Simulation summary

With DFT-HSE06, we obtain for triclinic IrCdRbI2Br2Cl2 [P1, #1] a conventional cell volume of 320.1 Å³ and a number of atoms in the cell of 9. Calculations on orthorhombic ordered Ga0.5Al1.5NBi [Cmm2, #35] with DFT (LDA) yield a cell volume V of 305.7 Å³ and a number of atoms in the cell of 16. With MACE-MPA-0 (machine-learned potential), we obtain for hexagonal In5NiY3 [P-62m, #189] a cell volume of 215.1 Å³ and a number of formula units Z of 1. Calculations on orthorhombic Ga2BaSe2Te2 [Cccm, #66] with r2SCAN+SOC yield a volume of the conventional unit cell of 925.8 Å³ and a number of formula units Z of 4. Calculations on trigonal Gd3LaS6 [P3m1, #156] with DFT-PBE yield a unit-cell volume of 248.5 Å³ and a number of formula units Z of 1. With r2SCAN+rVV10, we obtain for tetragonal Cd2AsBr [I-42d, #122] a unit cell volume of 489.4 Å³ and a number of atoms in the cell of 16. With MACE-MPA-0 (machine-learned potential), we obtain for hcp Sc [P63/mmc] a unit cell volume of 48.63 Å³ and a number of atoms in the cell of 2. Calculations on seifertite (SiO2) with r2SCAN+D3(BJ) yield a conventional cell volume of 91.14 Å³, a number of formula units Z of 4 and a volume per atom of 7.595 Å³. Calculations on α-Sn [Fd-3m, #227] with CHGNet 0.3.0 (machine-learned potential) yield a cell volume V of 294.9 Å³ and a number of atoms in the cell of 8. Calculations on orthorhombic Sn11AgPd11ScSm12 [Amm2, #38] with DFT-r2SCAN yield a volume of the unit cell (144 atoms) of 3270 Å³. Calculations on orthorhombic BeCd2Te3 [Cmc21, #36] with DFT-r2SCAN yield a volume of the conventional unit cell (24 atoms) of 728.9 Å³ and a volume per atom of 30.37 Å³. Calculations on orthorhombic Co7Cu [Cmm2, #35] with PET-OMat-S (machine-learned potential) yield a volume of the conventional unit cell (Z = 2) of 174.9 Å³. With PET-OMat-S (machine-learned potential), we obtain for fergusonite LaNbO4 [C2/c] (remark: doubtful) a volume of the unit cell of 348.3 Å³ and a number of atoms in the cell of 24. With r2SCAN+D3(BJ)-ATM+SOC, we obtain for cubic ZnCu2Sc [Fm-3m, #225] a unit-cell volume of 227.0 Å³, a number of formula units Z of 4 and a volume per atom of 14.19 Å³. Calculations on rhombohedral SnHgF6 [R-3, #148] with DFT-PBEsol yield a volume of the unit cell (hexagonal axes) of 371.7 Å³ and a number of formula units Z of 3. With DFT-r2SCAN, we obtain for monoclinic AlScAc2O6 [C2/m, #12] a unit-cell volume of 251.8 Å³ and a number of formula units Z of 2.